Computed values

| Crystal | Method | Electron barrier from the first layer into the second [eV] | Hole barrier from the first layer into the second [eV] | Calculated first layer's gap [eV] | Calculated second layer's gap [eV] |
|---|---|---|---|---|---|
| junction between SiGe (90.625% Ge) and SiSn (3.125% Sn), pseudomorphic on Si0.375Ge0.625(001) | HSE06+SOC | -0.648 | 0.589 | 0.802 | 0.743 |